Computed values

Q: What does BLYP give for RbKZnO2 (space group I4mm)?
A: The unit cell volume is 238.2 Å³ and the number of atoms in the cell is 10.

Task: estimate the optPBE-vdW result for MgAl$_{2}$Te$_{4}$ (space group P4/nbm).
Answer: unit cell volume (14 atoms) 431.8 Å³

Q: What does PET-MAD-S 1.6 (machine-learned potential) give for RbScTi$_{2}$O$_{6}$ (space group I-42m)?
A: The unit cell volume (20 atoms) is 225.8 Å³.

Q: What does HSE06 give for CsRbMgFeH$_{6}$ (space group P3m1)?
A: The unit cell volume (10 atoms) is 158.1 Å³.

Task: estimate the rVV10 result for MoSi$_{2}$C$_{3}$ (space group P3m1).
Answer: unit cell volume 138.4 Å³ and number of atoms in the cell 12

Task: estimate the PBE+U result for Sr$_{2}$CaCr$_{2}$O$_{6}$ (space group I4/mmm).
Answer: unit cell volume (22 atoms) 299.4 Å³

Task: estimate the HISS result for BaCa$_{2}$Zn$_{2}$ (space group Cmmm).
Answer: unit cell volume (10 atoms) 350.8 Å³ and volume per atom 35.08 Å³

Q: What does r2SCAN give for zincblende TlP?
A: The unit cell volume is 220.9 Å³ and the number of atoms in the cell is 8.